Computed values

At the r²SCAN level, CGa2Y4 in I4/mmm shows an EFG tensor eigenvalue V_zz for Ga of 7.99 ×10²¹ V/m², a (V_xx − V_yy)/V_zz at the Ga site of 0.00, a Ga quadrupolar coupling constant C_Q (absolute value) of 33.0 MHz, a highest-frequency Ga NQR line of 16.5 MHz, an EFG tensor eigenvalue V_zz for C of 0.25 ×10²¹ V/m² and a (V_xx − V_yy)/V_zz at the C site of 0.00.
According to r²SCAN, Mg5MnSe6 in C2/m (at 300 K) has an ω at 50% κ_ph accumulation of 45 1/cm and an ω at 90% κ_ph accumulation of 131 1/cm.
According to r2SCAN+rVV10, C7H14ClN10O6Pr in P-1 has a hole mass along an axis tilted 3° from [1−10] of 9.8 m₀ and an effective hole mass along a direction tilted 5° from the c axis of 38 m₀.
At the PBEsol + SOC level, LaSbTe in P4/nmm shows a ρ_a(300 K) of 29 uOhm cm and a ρ_c(300 K) of 73 uOhm cm.
At the r²SCAN level, B2IrMo2 in Pnnm shows a L* value of 83, a CIELAB a* (+ red, − green) of 0.00, a b* coordinate in CIELAB colour space of 7 and a chroma in the CIE L*a*b* colour space of 7.
According to r²SCAN, BaIn2Pt in Cmcm has a superconducting T_c for a Coulomb pseudopotential of 0.10 of 0.19 K and a superconducting T_c for a Coulomb pseudopotential of 0.16 of 0.00 K.
At the r²SCAN level, Au14InSn in P4/mmm shows an Au 5d PDOS at E_F (states/eV/Au atom) of 0.081, an In 5s PDOS at E_F (states/eV/In atom) of 0.11, an In 5p PDOS at E_F (states/eV/In atom) of 0.38, a Sn 5s PDOS at E_F (states/eV/Sn atom) of 0.16 and a Sn 5p PDOS at E_F (states/eV/Sn atom) of 0.39.
At the r²SCAN level, Nb2GaAl in P21/m shows a number of 3p electrons per aluminum atom in filled states of 2.1 and a centroid of the occupied Al 3p PDOS (E_F = 0) of -3.22 eV.
At the r2SCAN+rVV10 level, BiTe2 in C2/m shows an average volume per atom of 34.7 A^3/atom.
At the HSE level, a neutral vacancy on the sulfur sublattice (VS) (site 1 of 5) in a sheet of GeS5Se5Sn4 (30-atom cell) (remark: doubtful) shows a total magnetic moment per cell of 0.000 μB and a highest spin moment of any atom of 0.000 μB.
According to rVV10, a 2D sheet of CdCl2-type NiO2 (2 layers) has a cleaving energy of 0.45 J m⁻².
According to r²SCAN, IrMoRh2 in Cmcm has a spectral reflectance R(λ) at 450 nm of 69 %, a spectral reflectance R(λ) at 550 nm of 66 %, a spectral reflectance R(λ) at 633 nm of 65 % and a spectral reflectance R(λ) at 650 nm of 65 %.
According to r2SCAN with HSE06 band edges, a nitrogen-for-oxygen substitution (NO) in BeSeO3·H2O in P212121 (site 4a at 0.09 0.09 0.08, in the growth that favours it most) has a formation energy at the VBM for charge state +1 of 3.95 eV, a formation energy at the VBM for charge state 0 of 4.36 eV and a formation energy at the VBM for charge state -1 of 6.66 eV.
According to r2SCAN+rVV10, C8H14I2N2 in Cmce has a hole effective mass along the a axis of 0.60 m₀ and a m*_h,∥c of 4.0 m₀.
At the learned potential, on a structure that it relaxed and DFT didn't level, the C2Sn2Ta3 (0001) surface in R-3m (slab: large) shows an E_ads(H) from an ML potential on its own relaxed geometry without DFT relaxation of 0.33 eV.
At the HSE level, the FeMnTa2 (110) surface in P4/mmm (4.3 Å film) (remark: doubtful: it includes the strain energy of another functional's geometry) shows a surface formation energy of 2.37 J m⁻².